First-principles data

Calculations on GaAl7 (space group Fm-3m) with r2SCAN meta-GGA yield a unit cell volume of 511.7 Å³ and a number of formula units Z of 4. With HSE06 hybrid DFT, we obtain for Bi6WO12 (space group R-3, No. 148) a unit cell volume (hexagonal axes) of 888.8 Å³ and a number of formula units Z of 3. With PBE+D3, we obtain for 1T-HfTe2 (space group P-3m1) a unit cell volume (Z = 1) of 86.25 Å³. With vdW-DF-cx, we obtain for LuTeH (space group P-6m2, No. 187) a unit cell volume (Z = 1) of 54.11 Å³. With r2SCAN meta-GGA, we obtain for GeSb2Te4 (space group I-4m2, No. 119) a unit cell volume of 445.4 Å³ and a number of formula units Z of 2. With PET-MAD-S 1.6+D3(BJ) (machine-learned potential), we obtain for HgZn3S4 (space group Pm, No. 6) a unit cell volume of 165.9 Å³ and a number of formula units Z of 1. Calculations on CuMgInTe3 (space group C222, No. 21) with r2SCAN+rVV10 yield a unit cell volume (24 atoms) of 743.8 Å³. With DFT (PBEsol), we obtain for MAX-phase Zr2GaC a unit cell volume (Z = 2) of 132.6 Å³. Calculations on TiNb3 (space group Fm-3m) with r2SCAN meta-GGA yield a unit cell volume of 285.4 Å³ and a number of atoms in the cell of 16. Calculations on V2SiN2S2 (space group P-6m2) with DFT (PBEsol) yield a unit cell volume (Z = 1) of 79.36 Å³. Calculations on Ir2Ag (space group P-3m1, No. 164) with r2SCAN meta-GGA yield a unit cell volume (Z = 1) of 45.18 Å³. With MACE-MPA-0 (machine-learned potential), we obtain for NaLi2Se2S7 (space group Imm2, No. 44) (remark: doubtful: it relaxed to a cell whose proportions differ from the given one's by over 8%) a unit cell volume of 600.1 Å³, a number of atoms in the cell of 24 and a volume per atom of 25.00 Å³. Calculations on alpha-MnMoO4 with DFT (PBEsol) yield a unit cell volume of 654.2 Å³, a number of formula units Z of 8 and a volume per atom of 13.63 Å³. With DFT (PBEsol), we obtain for BaAu5 (space group P6/mmm, No. 191) a unit cell volume (Z = 1) of 128.3 Å³ and a volume per atom of 21.38 Å³. With r2SCAN-L, we obtain for InAl4PAs4 (space group Imm2) a unit cell volume (20 atoms) of 467.1 Å³. With AM05, we obtain for Zn2SSe (space group R3m, No. 160) a unit cell volume (hexagonal axes) of 251.4 Å³ and a number of atoms in the cell of 12. Calculations on CoGaGe (space group F-43m, No. 216) with DFT-LDA yield a unit cell volume (Z = 4) of 169.3 Å³. With HSE06 hybrid DFT, we obtain for HfAuMg2 (space group F-43m, No. 216) a unit cell volume of 307.1 Å³ and a number of formula units Z of 4. With DFT (PBEsol), we obtain for BaMoO4 (space group Cmcm, No. 63) a unit cell volume of 447.4 Å³ and a number of atoms in the cell of 24. With r2SCAN+rVV10, we obtain for TlBi(AsO4)2 (space group I-4m2, No. 119) a unit cell volume (24 atoms) of 325.7 Å³. With r2SCAN meta-GGA, we obtain for Sc3IrZn8 (space group R3m, No. 160) a unit cell volume (hexagonal axes) of 555.8 Å³ and a number of atoms in the cell of 36. With r2SCAN meta-GGA, we obtain for Sc4AsTe4 (space group I4/m, No. 87) a unit cell volume of 486.7 Å³, a number of formula units Z of 2 and a volume per atom of 27.04 Å³. Calculations on Cu3ScSe3 (space group R-3, No. 148) with r2SCAN meta-GGA yield a unit cell volume (hexagonal axes, 42 atoms) of 775.7 Å³. Calculations on Au4InSb3 (space group Cm, No. 8) with PET-OMat-S (machine-learned potential) yield a unit cell volume of 366.3 Å³, a number of atoms in the cell of 16 and a volume per atom of 22.89 Å³. With DFT-LDA, we obtain for 1T-CrTe2 a unit cell volume of 69.57 Å³, a number of atoms in the cell of 3 and a volume per atom of 23.19 Å³. With DFT (PBEsol), we obtain for La4PSe2S (space group I4/mmm, No. 139) a unit cell volume (16 atoms) of 422.8 Å³. With r2SCAN+SOC, we obtain for ScHf3O2S2 (space group P3m1, No. 156) a unit cell volume of 113.1 Å³ and a number of formula units Z of 1. Calculations on AgNbO3 (space group R-3, No. 148) with r2SCAN meta-GGA yield a unit cell volume (hexagonal axes) of 405.0 Å³ and a number of atoms in the cell of 30. With SevenNet-0 (machine-learned potential), we obtain for HfTi2C3 (space group P-3m1, No. 164) a unit cell volume of 66.36 Å³ and a number of atoms in the cell of 6. Calculations on Ti3VGa4 (space group Pmma, No. 51) with r2SCAN meta-GGA yield a unit cell volume of 242.1 Å³ and a number of formula units Z of 2. With SevenNet-0+D3(BJ) (machine-learned potential), we obtain for In3Al2P2Sb3 (space group R3m) a unit cell volume (hexagonal axes, 30 atoms) of 843.8 Å³ and a volume per atom of 28.13 Å³. Calculations on Zr2SnO6 (space group P321, No. 150) with r2SCAN+rVV10 yield a unit cell volume (Z = 3) of 334.0 Å³.